DFT results

Compound; Space group; Theory; Result
hexagonal Ca3IrAl3Ge2; P-62m; r²SCAN; "Ca 3d contribution to N(EF) in states per eV per Ca atom 0.53; Ir 5d contribution to N(EF) in states per eV per Ir atom 0.55; Al 3p contribution to N(EF) in states per eV per Al atom 0.74; Ge 4s contribution to N(EF) in states per eV per Ge atom 0.023; Ge 4p contribution to N(EF) in states per eV per Ge atom 0.58"
La2MgZn4In3; P-4m2; r²SCAN; "La 5d contribution to N(EF) in states per eV per La atom 0.79; La 4f contribution to N(EF) in states per eV per La atom 0.085; Zn 3d contribution to N(EF) in states per eV per Zn atom 0.008; In 5s contribution to N(EF) in states per eV per In atom 0.020; In 5p contribution to N(EF) in states per eV per In atom 0.30"
tetragonal La5Ga2Sb; I4/mcm; r²SCAN; "La 5d contribution to N(EF) in states per eV per La atom 0.96; La 4f contribution to N(EF) in states per eV per La atom 0.085; Ga 4s contribution to N(EF) in states per eV per Ga atom 0.011; Ga 4p contribution to N(EF) in states per eV per Ga atom 0.23; Sb 5s contribution to N(EF) in states per eV per Sb atom 0.010; Sb 5p contribution to N(EF) in states per eV per Sb atom 0.096"
cubic Ta2MnCo; Fm-3m; r²SCAN; "Ta 5d contribution to N(EF) in states per eV per Ta atom 0.34; Mn 3d contribution to N(EF) in states per eV per Mn atom 0.22; Co 3d contribution to N(EF) in states per eV per Co atom 0.16"
tetragonal Sc5Mg2Cu2Ag; P4/mbm; r²SCAN; "Sc 3d contribution to N(EF) in states per eV per Sc atom 1.30; Cu 3d contribution to N(EF) in states per eV per Cu atom 0.074; Ag 4d contribution to N(EF) in states per eV per Ag atom 0.053"
cubic Sr3Ag4Al4; I-43m; r²SCAN; "Sr 4d contribution to N(EF) in states per eV per Sr atom 1.49; Ag 4d contribution to N(EF) in states per eV per Ag atom 0.085; Al 3p contribution to N(EF) in states per eV per Al atom 0.81"
hexagonal SrHf3N4; P63/mmc; r²SCAN; "Sr 4d contribution to N(EF) in states per eV per Sr atom 0.21; Hf 5d contribution to N(EF) in states per eV per Hf atom 0.34; N 2p contribution to N(EF) in states per eV per N atom 0.065"
rhombohedral La2YCu2Al7; R-3m; r²SCAN; "La 5d contribution to N(EF) in states per eV per La atom 0.66; La 4f contribution to N(EF) in states per eV per La atom 0.069; Y 4d contribution to N(EF) in states per eV per Y atom 0.76; Cu 3d contribution to N(EF) in states per eV per Cu atom 0.061; Al 3p contribution to N(EF) in states per eV per Al atom 0.24"
NdOs2 Laves phase; -; r²SCAN; "Nd 5d contribution to N(EF) in states per eV per Nd atom 0.39; Os 5d contribution to N(EF) in states per eV per Os atom 1.16"
tetragonal La2RuAu3Al4; P-4m2; r²SCAN; "La 5d contribution to N(EF) in states per eV per La atom 0.79; La 4f contribution to N(EF) in states per eV per La atom 0.072; Ru 4d contribution to N(EF) in states per eV per Ru atom 0.58; Au 5d contribution to N(EF) in states per eV per Au atom 0.074; Al 3p contribution to N(EF) in states per eV per Al atom 0.42"
Ag2MnAlSe4; I-4; r2SCAN+rVV10; "Ag 4d contribution to N(EF) in states per eV per Ag atom 0.25; Mn 3d contribution to N(EF) in states per eV per Mn atom 0.37; Al 3p contribution to N(EF) in states per eV per Al atom 0.028; Se 4p contribution to N(EF) in states per eV per Se atom 0.57"
orthorhombic CrFeP2; Pmc21; r²SCAN; "Cr 3d contribution to N(EF) in states per eV per Cr atom 0.23; Fe 3d contribution to N(EF) in states per eV per Fe atom 0.23; P 3p contribution to N(EF) in states per eV per P atom 0.037"
tetragonal TiNi6Zn; P4/mmm; r²SCAN; "Ti 3d contribution to N(EF) in states per eV per Ti atom 0.21; Ni 3d contribution to N(EF) in states per eV per Ni atom 0.80; Zn 3d contribution to N(EF) in states per eV per Zn atom 0.011"
tetragonal MgPd6Cu2; P42/mnm; r²SCAN; "Pd 4d contribution to N(EF) in states per eV per Pd atom 0.73; Cu 3d contribution to N(EF) in states per eV per Cu atom 0.26"
monoclinic NaTcH2Cl8; C2/m; r2SCAN+rVV10; "Tc 4d contribution to N(EF) in states per eV per Tc atom 1.62; H 1s contribution to N(EF) in states per eV per H atom 0.003; Cl 3p contribution to N(EF) in states per eV per Cl atom 0.26"
tetragonal ZnGa2Al9; P4/mmm; r²SCAN; "Zn 3d contribution to N(EF) in states per eV per Zn atom 0.018; Ga 4s contribution to N(EF) in states per eV per Ga atom 0.10; Ga 4p contribution to N(EF) in states per eV per Ga atom 0.23; Al 3p contribution to N(EF) in states per eV per Al atom 0.23"
ScRh6In5; Cmmm; r²SCAN; "Sc 3d contribution to N(EF) in states per eV per Sc atom 0.24; Rh 4d contribution to N(EF) in states per eV per Rh atom 0.46; In 5s contribution to N(EF) in states per eV per In atom 0.018; In 5p contribution to N(EF) in states per eV per In atom 0.19"
tetragonal Sc2TiZnC; P4/mmm; r²SCAN; "Sc 3d contribution to N(EF) in states per eV per Sc atom 0.54; Ti 3d contribution to N(EF) in states per eV per Ti atom 0.71; Zn 3d contribution to N(EF) in states per eV per Zn atom 0.013; C 2p contribution to N(EF) in states per eV per C atom 0.052"
tetragonal LaRhAl3; I4mm; r²SCAN; "La 5d contribution to N(EF) in states per eV per La atom 0.86; La 4f contribution to N(EF) in states per eV per La atom 0.090; Rh 4d contribution to N(EF) in states per eV per Rh atom 0.54; Al 3p contribution to N(EF) in states per eV per Al atom 0.41"
monoclinic Rh6Ir2Pt; C2/m; r²SCAN; "Rh 4d contribution to N(EF) in states per eV per Rh atom 1.25; Ir 5d contribution to N(EF) in states per eV per Ir atom 0.96; Pt 5d contribution to N(EF) in states per eV per Pt atom 0.81"
orthorhombic Zr3Sn; Pmmn; r²SCAN; "Zr 4d contribution to N(EF) in states per eV per Zr atom 0.91; Sn 5s contribution to N(EF) in states per eV per Sn atom 0.010; Sn 5p contribution to N(EF) in states per eV per Sn atom 0.12"
La2Au3ZnSn4; P-4m2; r²SCAN; "La 5d contribution to N(EF) in states per eV per La atom 0.42; La 4f contribution to N(EF) in states per eV per La atom 0.086; Au 5d contribution to N(EF) in states per eV per Au atom 0.076; Zn 3d contribution to N(EF) in states per eV per Zn atom 0.006; Sn 5s contribution to N(EF) in states per eV per Sn atom 0.051; Sn 5p contribution to N(EF) in states per eV per Sn atom 0.26"
tetragonal CaLaMg; I4mm; r²SCAN; "Ca 3d contribution to N(EF) in states per eV per Ca atom 0.50; La 5d contribution to N(EF) in states per eV per La atom 1.81; La 4f contribution to N(EF) in states per eV per La atom 0.12"
tetragonal Pd6As; P4/mmm; r²SCAN; "Pd 4d contribution to N(EF) in states per eV per Pd atom 0.49; As 4s contribution to N(EF) in states per eV per As atom 0.10; As 4p contribution to N(EF) in states per eV per As atom 0.39"